First-principles data

Calculations on Al2 Eu1 Ge2 [P-3m1] with HSE06 yield a calculated Eg of 0.00 eV. Calculations on B1 Ga1 Pt3 [Cmcm] with r²SCAN yield a compression modulus of 205 GPa. Calculations on C6H3Cl2OTl [C2] with r2SCAN+rVV10 yield a calculated Eg of 3.15 eV. With r2SCAN+rVV10 shifted to the HSE06 gap, we obtain for Bi1 K1 Te2 [R-3m] a no(589 nm) of 5.15 and a c-axis refractive index at 589 nm of 3.78. With r2SCAN+rVV10, we obtain for Ba1 Se3 Si1 [P2_1/c] a first-neighbor distance r(Si–Se) of 2.21 Å and a first-neighbor distance r(Ba–Se) of 3.28 Å. Calculations on Cu2 Rh1 S2 Se1 [C2/m] with r²SCAN yield a formation energy of -0.31 eV atom⁻¹. With r2SCAN+rVV10, we obtain for I3 Nb1 [C2/m] a formation energy of -0.59 eV atom⁻¹. With r²SCAN, we obtain for Ge1 Mo2 [P4/nmm] a softest optical mode frequency at q = 0 (negative if unstable) of 103.4 cm-1. Calculations on Sc6Ga2CN [Fm-3m] with r²SCAN yield a volume of 17.2 Å^3/atom. Calculations on Ba2 In1 O6 Pt1 [R-3m] with r²SCAN yield an ωp of 0.82 eV, a root-mean-square Fermi velocity of 0.88 ×10⁵ m/s, a ρ0λ product of 69.7 ×10⁻¹⁶ Ω m², a ħω_p,min of 0.69 eV, a max. plasma freq. of 0.87 eV and a ρλ product along the best axis of 61.5 ×10⁻¹⁶ Ω m². Calculations on La1 Se8 Zr4 [R-3m] with r2SCAN+rVV10 yield a 5d-projected local density of states at the Fermi level per eV per lanthanum atom of 0.28, a 4f-projected local density of states at the Fermi level per eV per lanthanum atom of 0.13, a 4d-projected local density of states at the Fermi level per eV per zirconium atom of 0.80 and a 4p-projected local density of states at the Fermi level per eV per selenium atom of 0.090. With r2SCAN+U, we obtain for PbMn7O12 [Im-3] a position of the reflectivity dip of 470 nm and a R at the reflectance dip of 14 %. Calculations on HgGeBi2 [I-42d] with OFR2 (remark: doubtful: it includes the strain energy of another functional's geometry) yield a formation energy of 0.20 eV atom⁻¹. With WC, we obtain for Mg2 Se1 Te1 [R-3m] a volume of 23.5 Å^3/atom. Calculations on Pm-3m PrMg(110) on Fm-3m CdO(100) with r2SCAN+rVV10 yield a shortest distance across the interface of 1.99 Å and an interface dipole of -0.10 eV. With r2SCAN with HSE06 band edges, we obtain for the point defect O_i in Mg3 O4 Zn1 [Pm-3m] (remark: further charges may be stable) a trap level Et − Ev (-2/0) of 3.71 eV and a trap depth Ec − Et (-2/0) of 0.49 eV. Calculations on I-42d SiO2(001) on Fm-3m Tl2PtCl6(100) with r2SCAN+rVV10 yield a work of separation per unit area of 0.935 J m-2, a shortest distance across the interface of 2.14 Å and an interface dipole of 2.31 eV. Calculations on Sc5NbCo6 [Immm] with r²SCAN yield a normalized volume derivative of the magnetic moment, (V/M)(dM/dV) of 1.77 and a bulk modulus −V(∂P/∂V) of 117 GPa. Calculations on Al2 Ir2 Mn1 Ti2 Zn1 [P-4m2] with r²SCAN yield an average imaginary part of the interband relative permittivity (800–2500 nm) of 13. Calculations on KVCl4 [I41/amd] with r2SCAN+U+rVV10 yield a formation energy of -1.68 eV atom⁻¹. With HSE06, we obtain for VH2Cl6 [C2] a calculated Eg (direct) of 2.25 eV. Calculations on C10H4Br2N4S4 [P21/c] (at 1 GPa) with HSE06+D3(BJ) yield a calculated direct band gap of 1.967 eV and an orientationally averaged effective hole mass (harmonic average) of 1.085 m_e. With PBEsol, we obtain for La2 Ni2 Sn1 [Immm] a softest optical mode frequency at q = 0 (negative if unstable) of 91.08 cm-1, a λep of 0.386 and an electron mean free path λ (300 K) of 4.841 nm. Calculations on 1T-CoTe2 with r2SCAN+rVV10 yield an average imaginary part of the interband relative permittivity (800–2500 nm) of 24.